r²SCAN predicts that ScCuIn2 in Cmcm, No. 63 has a unit cell volume (Z = 4) of 315.4 Å³ and a volume per atom of 19.71 Å³.